Simulation summary

[r2SCAN] NiNb2N3 (space group P63/mcm): unit cell volume (Z = 4) = 243.6 Å³, volume per atom = 10.15 Å³
[r2SCAN+rVV10] monoclinic Ti3SnO8 (space group P2): unit cell volume = 126.8 Å³, number of atoms in the cell = 12, volume per atom = 10.57 Å³
[r2SCAN] hexagonal Ba2NiSn3 (space group P-62m): unit cell volume = 608.8 Å³, number of formula units Z = 3
[r2SCAN] orthorhombic Cs2KGaP2 (space group Ibam): unit cell volume = 786.0 Å³, number of atoms in the cell = 24, volume per atom = 32.75 Å³
[r2SCAN+U] orthorhombic cobaltous chromate (space group Cmmm): unit cell volume (Z = 2) = 107.9 Å³
[r2SCAN] orthorhombic Ti4CuAu3 (space group Pmmn): unit cell volume (Z = 2) = 259.2 Å³, volume per atom = 16.20 Å³
[SevenNet-l3i5 (machine-learned potential)] hexagonal La2Ni2SiAs (space group P-6m2): unit cell volume = 124.2 Å³, number of atoms in the cell = 6
[PET-OMAD-S (machine-learned potential)] CdGa4Bi4Se (space group R3m): unit cell volume (hexagonal axes, 30 atoms) = 929.4 Å³
[r2SCAN+rVV10] orthorhombic CaPbSnTe3 (space group Imm2): unit cell volume (12 atoms) = 394.6 Å³
[PBEsol] InAl4Sb4As (space group Cm): unit cell volume (20 atoms) = 574.3 Å³, volume per atom = 28.71 Å³
[HSE03] orthorhombic VRh (space group Pmma): unit cell volume = 53.21 Å³, number of atoms in the cell = 4, volume per atom = 13.30 Å³
[MACE-MPA-0 (machine-learned potential)] trigonal NaLi2YAs2 (space group P-3m1): unit cell volume (6 atoms) = 115.9 Å³
[r2SCAN] cubic ZrNbC2 (space group Fd-3m): unit cell volume (64 atoms) = 773.1 Å³, volume per atom = 12.08 Å³
[r2SCAN] Fr2Zn2Te3 (space group C2/m): unit cell volume = 548.1 Å³, number of formula units Z = 2
[BLYP] titanium carbosilicide MAX phase: unit cell volume = 150.4 Å³, number of atoms in the cell = 12
[PET-OMAD-S (machine-learned potential)] cubic Ca3SrS (space group Pm-3m): unit cell volume (5 atoms) = 179.3 Å³
[SevenNet-0 (machine-learned potential)] trigonal MgSnO2 (space group P3m1): unit cell volume = 195.2 Å³, number of atoms in the cell = 12
[PET-OMat-S (machine-learned potential)] rhombohedral Ir2Cu2Ni (space group R-3m): unit cell volume (hexagonal axes) = 195.2 Å³, number of atoms in the cell = 15
[r2SCAN] tetragonal Co6Rh4Pd9Sn (space group P4/mmm): unit cell volume (20 atoms) = 277.2 Å³, volume per atom = 13.86 Å³
[PET-OMAD-S (machine-learned potential)] monoclinic cadmium diarsenide (space group P21/c): unit cell volume = 649.5 Å³, number of atoms in the cell = 24
[r2SCAN+rVV10] trigonal TiZrS2Se2 (space group P-3m1): unit cell volume = 134.0 Å³, number of formula units Z = 1, volume per atom = 22.34 Å³
[vdW-DF-C09] BaSrZrTiO6 (space group Pmm2): unit cell volume = 133.7 Å³, number of atoms in the cell = 10, volume per atom = 13.37 Å³
[r2SCAN] orthorhombic V2Zn (space group Fmmm): unit cell volume (12 atoms) = 160.7 Å³
[r2SCAN] trigonal RbTiMo2O8 (space group P-3m1): unit cell volume (12 atoms) = 210.8 Å³, volume per atom = 17.57 Å³